Computed values

| Compound | Symmetry | Case | lab value | Theory | Result |
|---|---|---|---|---|---|
| MgZnO2 | R3m | +1.5% uniaxial strain along [11-20] | Mg0.5Zn0.5O (alloy): band gap = 4.5 eV (film, metastable solid solution) | GLLB-SC | calculated band-gap energy 3.81 eV |
| Nb<sub>2</sub>C<sub>3</sub> | R-3m | - | - | r²SCAN | density 6.47 g/cc; cohesive energy per atom 7.23 eV/atom; electronic density of states at the Fermi level N(E<sub>F</sub>) 0.382 per eV per atom |
| Ga<sub>2</sub>AlAs<sub>3</sub>(11-20) surface | P3m1 | 6.1 Å slab | - | PBE | surface ionization potential 5.14 eV |
| Ni<sub>2</sub>CoSn | Cmcm | - | - | PBEsol | density 9.87 g/cc; electronic density of states at the Fermi level N(E<sub>F</sub>) 0.97 per eV per atom |